Computed values

Formula & Space group & Functional & Remark & Result \\
\hline
cubic CrInCs$_{2}$Br$_{6}$ & Fm$\bar{3}$m, No. 225 & r2SCAN & not the ground state & magnetic moment 3.0 μB per formula unit \\
rhombohedral AlCr$_{3}$CoZnSe$_{8}$ & R3m, No. 160 & vdW-DF2 & not the ground state & net moment per formula unit 11.80 μB \\
monoclinic HgMg$_{2}$S$_{3}$ & Cc, No. 9 & r2SCAN+rVV10 & - & magnetic moment 0.00 μB/formula unit \\
tetragonal InNi$_{2}$La$_{5}$ & I4/mcm, No. 140 & r2SCAN & - & magnetic moment per formula unit 0.53 μB \\
cubic Pd$_{7}$Co & Fm$\bar{3}$m, No. 225 & r2SCAN & doubtful & magnetic moment 4.58 μB/formula unit \\
monoclinic ZnTl$_{2}$F$_{4}$ & C2/m, No. 12 & r2SCAN & - & net magnetic moment per formula unit 0.00 μB \\
trigonal FeCoLiF$_{6}$ & P321, No. 150 & r2SCAN+U & the magnetic order is undecided & magnetic moment 1.33 μB per formula unit \\
rhombohedral VTiSc$_{2}$O$_{6}$ & R3, No. 146 & r2SCAN+rVV10 & not the ground state & total spin moment per formula unit 3.0 μB \\